{"compound": "chromium dibromide", "space_group": "C2/m, No. 12", "method": "MACE-MPA-0+D3(BJ) (machine-learned potential)", "remark": "not the ground state", "unit cell volume [Å³]": 156.9, "number of atoms in the cell": 6}